DFT results

formula; space group; method; remark; result
InZrTaN4; Imma; r2SCAN; -; unit cell volume (Z = 4) 369.9 Å³
CI5NS2; P-1; rev-vdW-DF2; -; "unit cell volume 651.2 Å³; number of formula units Z 2; volume per atom 36.18 Å³"
NiPtS2; P2/m; r²SCAN+rVV10; -; "unit cell volume (16 atoms) 250.9 Å³; volume per atom 15.68 Å³"
Sc2GeSiO7; Cm; PBEsol; -; "unit cell volume (Z = 2) 261.9 Å³; volume per atom 11.90 Å³"
B2NAs; R3m; GFN1-xTB (tight binding); -; "unit cell volume (hexagonal axes) 116.7 Å³; number of formula units Z 3"
ScCo3Ge2; C2/m; r2SCAN; -; unit cell volume (36 atoms) 504.0 Å³
Fe3Ga2Al; P4/mmm; PBEsol; -; "unit cell volume 69.49 Å³; number of formula units Z 1"
Ga2AsN; P-4m2; r2SCAN; -; "unit cell volume 65.76 Å³; number of atoms in the cell 4; volume per atom 16.44 Å³"
Ruddlesden–Popper Li2SrNb2O7; I4/mmm; PBEsol; -; "unit cell volume (Z = 2) 280.6 Å³; volume per atom 11.69 Å³"
CoPtCu; I4mm; PBEsol; -; "unit cell volume (Z = 2) 74.73 Å³; volume per atom 12.45 Å³"
TiW3S4Se4; P3m1; GFN1-xTB (tight binding); doubtful: it relaxed to a cell whose proportions differ from the given one's by over 8%; "unit cell volume 213.4 Å³; number of formula units Z 1; volume per atom 17.79 Å³"
Al5N4P; I-4m2; LDA; -; "unit cell volume 233.7 Å³; number of atoms in the cell 20"
Ba6InGaO10; I-42m; CHGNet 0.3.0 (machine-learned potential); -; "unit cell volume 671.7 Å³; number of atoms in the cell 36; volume per atom 18.66 Å³"
CaMg2Sb2; P-3m1; LDA; -; unit cell volume (5 atoms) 133.5 Å³
W2CSi; Pmm2; LDA; -; "unit cell volume (Z = 1) 50.65 Å³; volume per atom 12.66 Å³"
Zn2Pb2As3P; C2; N12; -; "unit cell volume 410.7 Å³; number of atoms in the cell 16"
MoSi3C4; P3m1; PBE; -; "unit cell volume (16 atoms) 177.3 Å³; volume per atom 11.08 Å³"
Zr3MoMn8; P1; r2SCAN; -; "unit cell volume 190.9 Å³; number of atoms in the cell 12"
Ti2NbZn; Fm-3m; r²SCAN+rVV10; -; "unit cell volume 257.4 Å³; number of atoms in the cell 16; volume per atom 16.09 Å³"
WRu3AlGa; I4/mmm; HSE12s; -; "unit cell volume 327.7 Å³; number of formula units Z 4"
W4Pd5Pt3; C2; EAM (force field); -; "unit cell volume (24 atoms) 385.7 Å³; volume per atom 16.07 Å³"
ZnCrF6; R-3; r²SCAN+U; -; "unit cell volume (hexagonal axes) 286.3 Å³; number of atoms in the cell 24; volume per atom 11.93 Å³"
CoAgAl2; P4/mmm; r2SCAN; -; "unit cell volume 55.02 Å³; number of atoms in the cell 4"
WMo3; C2/m; PBEsol; -; "unit cell volume 123.4 Å³; number of formula units Z 2; volume per atom 15.42 Å³"
PtCu; Pmmn; PET-OMAD-S (machine-learned potential); -; unit cell volume (Z = 2) 53.89 Å³
Mo3Mn5Ni3Al; P3m1; PBE; -; unit cell volume (Z = 1) 147.2 Å³
PdPt2Si6; I4/mmm; r2SCAN; -; "unit cell volume 287.1 Å³; number of formula units Z 2"
Cu2MgTiO4; C2/c; r2SCAN; -; "unit cell volume 361.3 Å³; number of atoms in the cell 32; volume per atom 11.29 Å³"
GeSi3; P-4m2; r2SCAN; -; "unit cell volume 82.84 Å³; number of formula units Z 1"
V4HO5; P2/c; r²SCAN+U; -; "unit cell volume 201.8 Å³; number of atoms in the cell 20"
Cs2WOBr5; I4mm; PET-MAD-S 1.6 (machine-learned potential); -; unit cell volume (Z = 2) 610.4 Å³
W2Ru3Pt3; P-6m2; LDA; -; unit cell volume (8 atoms) 113.6 Å³